DFT results

[r2SCAN+rVV10] (C12H10O4N2)Cl2 in C2: hole effective mass at 4° from the normal to the bc plane = 4.6 m_e, b-axis hole mass mh,b = 14 m_e, mh* (4° from c) = 23 m_e
[r2SCAN+rVV10] defect chalcopyrite mercury selenogallate in I-4: mh (∥ ab) = 0.69 m_e, c-axis hole effective mass = 0.73 m_e
[r2SCAN+rVV10] RbCmS4 in P4/nbm: mh (∥ ab) = 0.44 m_e
[DFT (r2SCAN)] TlSrVO4 in P2_12_12_1: c-axis hole effective mass = 1.0 m_e, hole effective mass along the a axis = 1.9 m_e, b-axis hole mass mh,b = 6.4 m_e
[r2SCAN+rVV10] RbAuBr3 in C2/m: b-axis hole mass mh,b = 0.18 m_e, mh* (7° from c) = 0.33 m_e, hole effective mass at 7° from the normal to the bc plane = 1.4 m_e
[DFT (r2SCAN)] NaV(NH3)O3 in P6_3: mh (∥ ab) = 5.5 m_e, c-axis hole effective mass = 16 m_e
[DFT (r2SCAN)] BaCa2ZnS4 in Cmcm: c-axis hole effective mass = 0.52 m_e, hole effective mass along the a axis = 1.7 m_e, b-axis hole mass mh,b = 2.1 m_e
[DFT (r2SCAN)] FrSrAsO4 in P2_1/m: b-axis hole mass mh,b = 6.8 m_e, mh* (7° from a) = 13 m_e
[r2SCAN+rVV10] SeF in P1: hole effective mass along the a axis = 0.92 m_e, hole mass 2° off the (010) normal = 1.2 m_e, out-of-plane hole effective mass (⊥ ab) = 17 m_e
[DFT (r2SCAN)] Cs2BaNb2O7 in C2/m: hole effective mass along the a axis = 2.2 m_e, b-axis hole mass mh,b = 2.4 m_e
[r2SCAN+rVV10] SrSn2I6 in C2/m: mh* (8° from a) = 1.2 m_e, hole eff. mass (8° from ab-plane normal) = 2.0 m_e, b-axis hole mass mh,b = 2.0 m_e
[r2SCAN+rVV10] C14H24Cu2O22 in P-1: c-axis hole effective mass = 6.0 m_e, hole effective mass at 6° from the normal to the bc plane = 41 m_e